Simulation summary

compound; symmetry; system; theory; isotropic Eliashberg Tc [K]
LaHg2; P6/mmm; -; isotropic Eliashberg theory in PBEsol; 2.1
V5MoGe2; P-4m2; spin-orbit: if heavy; isotropic Eliashberg theory in r²SCAN; 17.8